DFT results

DFT (r2SCAN) predicts that Al3 Ga1 Zn1 (space group P2_1/m) (remark: elastically unstable) has an elastic stiffness constant C46 of -0.2 GPa. r2SCAN+rVV10 predicts that C12H10N4O2 (space group P21/c) has an elastic stiffness constant C46 of -1.3 GPa. DFT (r2SCAN) gives Cr1 Fe1 Rh2 (space group Pmmm) an elastic stiffness constant C11 of 365 GPa, an elastic stiffness constant C12 of 174 GPa, an elastic stiffness constant C13 of 58.2 GPa, an elastic stiffness constant C22 of 311 GPa, an elastic stiffness constant C23 of 167 GPa and an elastic stiffness constant C33 of 371 GPa. DFT (r2SCAN) gives NbV2P (space group Cmcm) an elastic stiffness constant C11 of 340 GPa, an elastic stiffness constant C12 of 144 GPa, an elastic stiffness constant C13 of 149 GPa, an elastic stiffness constant C22 of 369 GPa, an elastic stiffness constant C23 of 139 GPa and an elastic stiffness constant C33 of 356 GPa. r2SCAN+rVV10 and r2SCAN predicts that Bi4 Th3 (space group I-43d) has an elastic stiffness constant C11 of 140 GPa, an elastic stiffness constant C12 of 45.5 GPa and an elastic stiffness constant C44 of 37.7 GPa. DFT (r2SCAN) gives ordered W0.5Mo0.5Cr (space group P4/mmm) an elastic stiffness constant C11 of 498 GPa, an elastic stiffness constant C12 of 146 GPa, an elastic stiffness constant C13 of 146 GPa, an elastic stiffness constant C33 of 498 GPa, an elastic stiffness constant C44 of 109 GPa and an elastic stiffness constant C66 of 109 GPa. DFT (r2SCAN) predicts that Bi1 C1 Zr3 (space group Cmcm) has an elastic stiffness constant C44 of 72.5 GPa, an elastic stiffness constant C55 of 90.3 GPa and an elastic stiffness constant C66 of 95.2 GPa. DFT (r2SCAN) gives Cr1 Pd1 Ti2 (space group P4/mmm) an elastic stiffness constant C11 of 230 GPa, an elastic stiffness constant C12 of 116 GPa, an elastic stiffness constant C13 of 106 GPa, an elastic stiffness constant C33 of 232 GPa, an elastic stiffness constant C44 of 65.7 GPa and an elastic stiffness constant C66 of 64.6 GPa. r2SCAN+U gives Mn1 O3 W1 (space group R-3) an elastic stiffness constant C11 of 257 GPa, an elastic stiffness constant C12 of 151 GPa, an elastic stiffness constant C13 of 115 GPa, an elastic stiffness constant C33 of 209 GPa, an elastic stiffness constant C44 of 43.9 GPa and an elastic stiffness constant C14 of 5.9 GPa. DFT (r2SCAN) gives Bi1 Rh2 Y5 (space group I4/mcm) an elastic stiffness constant C11 of 96.2 GPa, an elastic stiffness constant C12 of 54.1 GPa, an elastic stiffness constant C13 of 52.1 GPa, an elastic stiffness constant C33 of 59.8 GPa, an elastic stiffness constant C44 of 23.1 GPa and an elastic stiffness constant C66 of 20.4 GPa. DFT (r2SCAN) predicts that Co6 Ga1 Mn5 (space group Cmmm) has an elastic stiffness constant C11 of 391 GPa, an elastic stiffness constant C12 of 67.7 GPa, an elastic stiffness constant C13 of 154 GPa, an elastic stiffness constant C22 of 388 GPa, an elastic stiffness constant C23 of 143 GPa and an elastic stiffness constant C33 of 306 GPa. r2SCAN+rVV10 predicts that Ba5 In4 Se7 Te4 (space group Imm2) has an elastic stiffness constant C11 of 71.4 GPa, an elastic stiffness constant C12 of 25.8 GPa, an elastic stiffness constant C13 of 22.0 GPa, an elastic stiffness constant C22 of 48.5 GPa, an elastic stiffness constant C23 of 22.0 GPa and an elastic stiffness constant C33 of 46.4 GPa.